crystal	space group	system	functional	remark	result
Li5WO5	C2/m, No. 12	-	r2SCAN+U	-	E(VB) − E(VB−1) in the spin channel of the valence-band maximum 2.30 eV
TiHfSb	I4mm, No. 107	-	AM05	doubtful: it includes the strain energy of another functional's geometry	enthalpy of formation -0.5 eV per atom
La4O4Se3 (010)/Rb2CaH4 (001) interface	-	-	r2SCAN+rVV10	-	work of separation 0.60 J m-2; d_min (film–substrate) 2.58 Å; interface dipole 0.10 eV
YRhTeO6	P-31c	-	r2SCAN shifted to the HSE06 gap	-	no(589 nm) 2.16; real part of the refractive index for E ∥ c at 589 nm 1.99
VPt8Zn2	C2/m	-	DFT-r2SCAN	-	V 3d contribution to N(EF) in states per eV per V atom 1.36; Pt 5d contribution to N(EF) in states per eV per Pt atom 0.85; Zn 3d contribution to N(EF) in states per eV per Zn atom 0.013
Ga2CO	I-42d	-	SevenNet-0 (machine-learned potential)	-	second-order elastic constant C44 63.06 GPa; Voigt-Reuss-Hill Poisson ratio ν_VRH 0.357; isotropic aggregate VP 5.858 km/s; speed of sound (shear waves, polycrystal) 2.761 km/s; Debye temperature (elastic) 398.2 K
apatite-type Sr5(PO4)3Br	-	-	DFT-r2SCAN	-	enthalpy of formation -3.1 eV per atom
Na2LiPuI6	R3, No. 146	-	r2SCAN+rVV10	-	CBM effective mass 24.00 m_0
Cd3STe2 (010) surface	Imm2, No. 44	13.3 Å thick layer	DFT-HSE06	-	calculated direct gap Eg,dir 1.864 eV
a-Ti0.6La0.4O1.8/4H-SiC interface	-	-	dielectric-dependent PBE0	a learned potential made the glass	calculated gate dielectric bandgap 5.030 eV
Sr2CaWO6	I4/m	La on Ca's site	r2SCAN with HSE06 band edges	further charges may be stable; The perfect crystal gains by a distortion that a defect or a carrier set off in another calculation, so it is probably unstable at 0 K, and these numbers are for the undistorted form	trap level Et − Ev (+2/+1) 1.31 eV; trap depth Ec − Et (+2/+1) 3.22 eV; trap level Et − Ev (+1/0) 3.58 eV; trap depth Ec − Et (+1/0) 0.95 eV
AgCu5 (110) surface	Amm2, No. 38	4.4 Å thick layer	DFT-PBEsol	-	vacuum work function 4.4 eV